Computed values

r2SCAN+D3(BJ)-ATM gives monoclinic zirconium tantalum carbide (Zr4Ta2C5) (space group No. 12) a conventional cell volume of 293.9 Å³ and a number of atoms in the cell of 22.

r2SCAN+rVV10 predicts that K2Pt (space group I4/mcm) has a conventional cell volume (12 atoms) of 372.4 Å³ and a volume per atom of 31.03 Å³.